DFT results

Calculations on Ca2Pd2Ga in C2/c with DFT-r2SCAN yield a ρ_ph(300 K) along the best-conducting direction (r2SCAN, SOC-corrected where applicable) of 10.48 uOhm cm.
With DFT-r2SCAN, we obtain for Co3Cu2Al9 in P6_3/mmc (spin-orbit: if heavy) a ρ_ph(300 K) along the best-conducting direction (r2SCAN, SOC-corrected where applicable) of 19.08 uOhm cm, a resistivity anisotropy ρ_max/ρ_min (r2SCAN, with any spin-orbit correction) of 2.51, a phonon-limited resistivity at 77 K from the Ziman formula (r2SCAN, including any spin-orbit correction) of 2.46 uOhm cm, a temperature coefficient of the phonon-limited resistivity at 300 K (r2SCAN, with any spin-orbit correction) of 0.396 % per K, a Drude momentum relaxation time of electrons at 300 K in r2SCAN, with any spin-orbit coupling correction included of 31.5 fs and an intraband plasma energy at the r2SCAN level of 2.55 eV.
With DFT-r2SCAN, we obtain for Cr5C4N in Amm2 (spin-orbit: if heavy) a ρ_ph(300 K) along the best-conducting direction (r2SCAN, SOC-corrected where applicable) of 7.06 uOhm cm, a resistivity anisotropy ρ_max/ρ_min (r2SCAN, with any spin-orbit correction) of 1.48, a phonon-limited resistivity at 77 K from the Ziman formula (r2SCAN, including any spin-orbit correction) of 0.18 uOhm cm, a temperature coefficient of the phonon-limited resistivity at 300 K (r2SCAN, with any spin-orbit correction) of 0.564 % per K, a Drude momentum relaxation time of electrons at 300 K in r2SCAN, with any spin-orbit coupling correction included of 58.4 fs and a r²SCAN intraband plasma frequency with spin-orbit coupling correction, if any of 3.11 eV.
Calculations on Ru5Si3 in Pbam with DFT-r2SCAN yield a ρ_ph(300 K) along the best-conducting direction (r2SCAN, SOC-corrected where applicable) of 47.12 uOhm cm.